CB electrons in Y₄N₂SeS₂ (space group C2/m) was studied in r²SCAN + SOC, where its Seebeck coefficient at 300 K (doping 1e+18 per cm³) equals -561 μV/K, its Seebeck coefficient at 300 K (doping 1e+19 per cm³) equals -364 μV/K, its Seebeck coefficient at 300 K (doping 1e+20 per cm³) equals -177 μV/K and its Seebeck coefficient at 300 K (doping 1e+21 per cm³) equals -30 μV/K.

CB electrons in CuNbO₃ (space group C2/m) was studied in r²SCAN + SOC (remark: The undoped crystal's own electrons and holes change the coefficient by 10 μV/K or more up to 10¹⁸ per cm³ at 900 K, and the second set's often at heavier doping and lower temperature too. Those values hang on the gap, and on giving electrons and holes the same relaxation time. r2SCAN usually makes a gap too narrow. HSE06 gives these bands a gap of 2.19 eV), where its Seebeck coefficient at 300 K (doping 1e+18 per cm³) equals -734 μV/K, its Seebeck coefficient at 300 K (doping 1e+19 per cm³) equals -535 μV/K, its Seebeck coefficient at 300 K (doping 1e+20 per cm³) equals -337 μV/K and its Seebeck coefficient at 300 K (doping 1e+21 per cm³) equals -136 μV/K.

Electrons in Sr2BN2Cl (space group Pnma) was studied in r²SCAN + SOC, where its Seebeck coefficient at 300 K (doping 1e+18 per cm³) equals -384 μV/K, its Seebeck coefficient at 300 K (doping 1e+19 per cm³) equals -196 μV/K and its Seebeck coefficient at 300 K (doping 1e+20 per cm³) equals -59 μV/K.

Holes in InGa5As4 (space group R3m) was studied in r²SCAN + SOC (remark: The undoped crystal's own electrons and holes change the coefficient by 10 μV/K or more up to 10²⁰ per cm³ at 300 K, up to 10²⁰ at 600 K and up to 10²⁰ at 900 K, and the second set's often at heavier doping and lower temperature too. Those values, of which some even have their sign reversed, hang on the overlap, and on giving electrons and holes the same relaxation time. r2SCAN can close a real gap. HSE06 gives these bands no gap), where its Seebeck coefficient at 300 K (doping 1e+18 per cm³) equals -4 μV/K, its Seebeck coefficient at 300 K (doping 1e+19 per cm³) equals -4 μV/K, its Seebeck coefficient at 300 K (doping 1e+20 per cm³) equals -3 μV/K and its Seebeck coefficient at 300 K (doping 1e+21 per cm³) equals -1 μV/K.

Within r²SCAN + SOC, CB electrons in wurtzite GaP (space group P6₃mc) is found to have a Seebeck coefficient at 300 K (doping 1e+18 per cm³) of -607 μV/K, a Seebeck coefficient at 300 K (doping 1e+19 per cm³) of -412 μV/K, a Seebeck coefficient at 300 K (doping 1e+20 per cm³) of -228 μV/K and a Seebeck coefficient at 300 K (doping 1e+21 per cm³) of -75 μV/K.

Within r²SCAN + SOC, positive charge carriers (holes) in sanbornite (BaSi₂O₅) is found to have a Seebeck coefficient at 300 K (doping 1e+18 per cm³) of 759 μV/K, a Seebeck coefficient at 300 K (doping 1e+19 per cm³) of 561 μV/K, a Seebeck coefficient at 300 K (doping 1e+20 per cm³) of 364 μV/K and a Seebeck coefficient at 300 K (doping 1e+21 per cm³) of 180 μV/K.

CB electrons in Cs₄PbCl₆ (space group R-3c) was studied in HSE06 + SOC (remark: The electrons are so heavy that they may hop rather than move in bands, which the calculation assumes), where its Seebeck coefficient at 300 K (doping 1e+18 per cm³) equals -686 μV/K, its Seebeck coefficient at 300 K (doping 1e+19 per cm³) equals -488 μV/K, its Seebeck coefficient at 300 K (doping 1e+20 per cm³) equals -289 μV/K and its Seebeck coefficient at 300 K (doping 1e+21 per cm³) equals -85 μV/K.

Within r²SCAN + SOC, electrons in Ba2SnSe2S2 (space group P21/m) is found to have a Seebeck coefficient at 300 K (doping 1e+18 per cm³) of -409 μV/K, a Seebeck coefficient at 300 K (doping 1e+19 per cm³) of -221 μV/K, a Seebeck coefficient at 300 K (doping 1e+20 per cm³) of -92 μV/K and a Seebeck coefficient at 300 K (doping 1e+21 per cm³) of -43 μV/K.

Within r²SCAN + SOC, positive charge carriers (holes) in Ba₃Ge₂N₂ (space group P2₁/m) (remark: The undoped crystal's own electrons and holes change the coefficient by 10 μV/K or more up to 10²¹ per cm³ at 300 K, up to 10²¹ at 600 K and up to 10²¹ at 900 K, and the second set's often at heavier doping and lower temperature too. Those values, of which some even have their sign reversed, hang on the overlap, and on giving electrons and holes the same relaxation time. r2SCAN can close a real gap. HSE06 gives these bands no gap) is found to have a Seebeck coefficient at 300 K (doping 1e+18 per cm³) of -6 μV/K, a Seebeck coefficient at 300 K (doping 1e+19 per cm³) of -6 μV/K, a Seebeck coefficient at 300 K (doping 1e+20 per cm³) of -7 μV/K and a Seebeck coefficient at 300 K (doping 1e+21 per cm³) of -11 μV/K.

Within r²SCAN + SOC, holes in Ba2CaUO6 (space group P21/c) is found to have a Seebeck coefficient at 300 K (doping 1e+18 per cm³) of 743 μV/K, a Seebeck coefficient at 300 K (doping 1e+19 per cm³) of 545 μV/K, a Seebeck coefficient at 300 K (doping 1e+20 per cm³) of 347 μV/K and a Seebeck coefficient at 300 K (doping 1e+21 per cm³) of 148 μV/K.

Electrons in W3MoSe4S4 (space group P3m1) was studied in r²SCAN + SOC (remark: The undoped crystal's own electrons and holes change the coefficient by 10 μV/K or more up to 10¹⁸ per cm³ at 900 K, and the second set's often at heavier doping and lower temperature too. Those values hang on the gap, and on giving electrons and holes the same relaxation time. r2SCAN usually makes a gap too narrow. HSE06 gives these bands a gap of 0.95 eV), where its Seebeck coefficient at 300 K (doping 1e+18 per cm³) equals -503 μV/K, its Seebeck coefficient at 300 K (doping 1e+19 per cm³) equals -306 μV/K, its Seebeck coefficient at 300 K (doping 1e+20 per cm³) equals -115 μV/K and its Seebeck coefficient at 300 K (doping 1e+21 per cm³) equals -42 μV/K.

Electrons in MgB2C2 (space group Pnnm) was studied in HSE06 + SOC, where its Seebeck coefficient at 300 K (doping 1e+18 per cm³) equals -564 μV/K, its Seebeck coefficient at 300 K (doping 1e+19 per cm³) equals -368 μV/K, its Seebeck coefficient at 300 K (doping 1e+20 per cm³) equals -184 μV/K and its Seebeck coefficient at 300 K (doping 1e+21 per cm³) equals -70 μV/K.

Positive charge carriers (holes) in monoclinic Bi₄Ti₃O₁₂ was studied in r²SCAN + SOC (remark: The holes are so heavy that they may hop rather than move in bands, which the calculation assumes), where its Seebeck coefficient at 300 K (doping 1e+18 per cm³) equals 704 μV/K, its Seebeck coefficient at 300 K (doping 1e+19 per cm³) equals 506 μV/K, its Seebeck coefficient at 300 K (doping 1e+20 per cm³) equals 311 μV/K and its Seebeck coefficient at 300 K (doping 1e+21 per cm³) equals 130 μV/K.

Within r²SCAN + SOC, positive charge carriers (holes) in LaWN₃ (space group R3c) (remark: The undoped crystal's own electrons and holes change the coefficient by 10 μV/K or more up to 10¹⁸ per cm³ at 900 K, and the second set's often at heavier doping and lower temperature too. Those values hang on the gap, and on giving electrons and holes the same relaxation time. r2SCAN usually makes a gap too narrow. HSE06 gives these bands a gap of 1.91 eV) is found to have a Seebeck coefficient at 300 K (doping 1e+18 per cm³) of 644 μV/K, a Seebeck coefficient at 300 K (doping 1e+19 per cm³) of 446 μV/K, a Seebeck coefficient at 300 K (doping 1e+20 per cm³) of 252 μV/K and a Seebeck coefficient at 300 K (doping 1e+21 per cm³) of 92 μV/K.

Holes in CaAlSiN3 (space group P21) was studied in HSE06 + SOC, where its Seebeck coefficient at 300 K (doping 1e+18 per cm³) equals 643 μV/K, its Seebeck coefficient at 300 K (doping 1e+19 per cm³) equals 445 μV/K, its Seebeck coefficient at 300 K (doping 1e+20 per cm³) equals 251 μV/K and its Seebeck coefficient at 300 K (doping 1e+21 per cm³) equals 86 μV/K.

Within HSE06 + SOC, positive charge carriers (holes) in Cu₃GaAl₂Se₆ (space group C2) is found to have a Seebeck coefficient at 300 K (doping 1e+18 per cm³) of 471 μV/K, a Seebeck coefficient at 300 K (doping 1e+19 per cm³) of 286 μV/K, a Seebeck coefficient at 300 K (doping 1e+20 per cm³) of 146 μV/K and a Seebeck coefficient at 300 K (doping 1e+21 per cm³) of 55 μV/K.

Holes in SrHCl (space group P4/nmm) was studied in HSE06 + SOC (remark: The holes are so heavy that they may hop rather than move in bands, which the calculation assumes), where its Seebeck coefficient at 300 K (doping 1e+18 per cm³) equals 776 μV/K, its Seebeck coefficient at 300 K (doping 1e+19 per cm³) equals 578 μV/K, its Seebeck coefficient at 300 K (doping 1e+20 per cm³) equals 379 μV/K and its Seebeck coefficient at 300 K (doping 1e+21 per cm³) equals 175 μV/K.

Within r²SCAN + SOC, CB electrons in Ir₂S₃ (space group Pbcn) (remark: The undoped crystal's own electrons and holes change the coefficient by 10 μV/K or more up to 10¹⁹ per cm³ at 900 K, and the second set's often at heavier doping and lower temperature too. Those values hang on the gap, and on giving electrons and holes the same relaxation time. r2SCAN usually makes a gap too narrow) is found to have a Seebeck coefficient at 300 K (doping 1e+18 per cm³) of -670 μV/K, a Seebeck coefficient at 300 K (doping 1e+19 per cm³) of -473 μV/K, a Seebeck coefficient at 300 K (doping 1e+20 per cm³) of -282 μV/K and a Seebeck coefficient at 300 K (doping 1e+21 per cm³) of -114 μV/K.

CB electrons in Ba₂HfO₄ (space group I4/mmm) was studied in r²SCAN + SOC, where its Seebeck coefficient at 300 K (doping 1e+18 per cm³) equals -419 μV/K, its Seebeck coefficient at 300 K (doping 1e+19 per cm³) equals -227 μV/K, its Seebeck coefficient at 300 K (doping 1e+20 per cm³) equals -81 μV/K and its Seebeck coefficient at 300 K (doping 1e+21 per cm³) equals -46 μV/K.

Positive charge carriers (holes) in Al(TeO₃)F (space group P2₁/c) was studied in HSE06 + SOC, where its Seebeck coefficient at 300 K (doping 1e+18 per cm³) equals 632 μV/K, its Seebeck coefficient at 300 K (doping 1e+19 per cm³) equals 434 μV/K, its Seebeck coefficient at 300 K (doping 1e+20 per cm³) equals 240 μV/K and its Seebeck coefficient at 300 K (doping 1e+21 per cm³) equals 80 μV/K.

Within HSE06 + SOC, electrons in ScRhF6 (space group R-3) is found to have a Seebeck coefficient at 300 K (doping 1e+18 per cm³) of -748 μV/K, a Seebeck coefficient at 300 K (doping 1e+19 per cm³) of -549 μV/K, a Seebeck coefficient at 300 K (doping 1e+20 per cm³) of -351 μV/K and a Seebeck coefficient at 300 K (doping 1e+21 per cm³) of -154 μV/K.

Within HSE06 + SOC, CB electrons in La₂GaAlO₆ (space group C2/m) is found to have a Seebeck coefficient at 300 K (doping 1e+18 per cm³) of -424 μV/K, a Seebeck coefficient at 300 K (doping 1e+19 per cm³) of -231 μV/K and a Seebeck coefficient at 300 K (doping 1e+20 per cm³) of -74 μV/K.

Positive charge carriers (holes) in NH₄Ga(NH₃)F₄ (space group C2/m) was studied in r²SCAN + SOC, where its Seebeck coefficient at 300 K (doping 1e+18 per cm³) equals 752 μV/K, its Seebeck coefficient at 300 K (doping 1e+19 per cm³) equals 554 μV/K, its Seebeck coefficient at 300 K (doping 1e+20 per cm³) equals 355 μV/K and its Seebeck coefficient at 300 K (doping 1e+21 per cm³) equals 153 μV/K.

CB electrons in NaZn₂(HPO₄)(PO₄) (space group P-1) was studied in r²SCAN + SOC, where its Seebeck coefficient at 300 K (doping 1e+18 per cm³) equals -407 μV/K, its Seebeck coefficient at 300 K (doping 1e+19 per cm³) equals -216 μV/K and its Seebeck coefficient at 300 K (doping 1e+20 per cm³) equals -70 μV/K.